Q: What does r2SCAN + SOC give for MgGaAlTe4 (I-4)?
A: The intrinsic Seebeck coefficient at 900 K is -300 μV K⁻¹.

Task: estimate the r2SCAN + SOC result for CsGeTaS5 (P-1) (remark: The undoped crystal's own electrons and holes change the coefficient by 10 μV/K or more up to 10¹⁸ per cm³ at 900 K, and the second set's often at heavier doping and lower temperature too. Those values hang on the gap, and on giving electrons and holes the same relaxation time. r2SCAN usually makes a gap too narrow. HSE06 gives these bands a gap of 1.70 eV).
Answer: intrinsic thermopower along the most conductive direction at 600 K -1010 μV K⁻¹, intrinsic thermopower along the most conductive direction at 900 K -704 μV K⁻¹, thermopower S at 600 K (undoped, direction of second-highest electrical conductivity) -5 μV K⁻¹, thermopower S at 900 K (undoped, direction of second-highest electrical conductivity) -35 μV K⁻¹, intrinsic Seebeck coefficient along the least conductive principal axis at 600 K 808 μV K⁻¹ and intrinsic Seebeck coefficient along the least conductive principal axis at 900 K 689 μV K⁻¹

Q: What does HSE06 + SOC give for Ga2SnTe (I-42d)?
A: The intrinsic Seebeck coefficient at room temperature is -740 μV K⁻¹, the intrinsic Seebeck coefficient at 600 K is -369 μV K⁻¹ and the intrinsic Seebeck coefficient at 900 K is -278 μV K⁻¹.

Task: estimate the r2SCAN + SOC result for Sr4ZrN4 (P-1) (remark: The undoped crystal's own electrons and holes change the coefficient by 10 μV/K or more up to 10¹⁸ per cm³ at 900 K, and the second set's often at heavier doping and lower temperature too. Those values hang on the gap, and on giving electrons and holes the same relaxation time. r2SCAN usually makes a gap too narrow. HSE06 gives these bands a gap of 1.76 eV).
Answer: intrinsic thermopower along the most conductive direction at 900 K -619 μV K⁻¹, thermopower S at 900 K (undoped, direction of second-highest electrical conductivity) -643 μV K⁻¹ and intrinsic Seebeck coefficient along the least conductive principal axis at 900 K -614 μV K⁻¹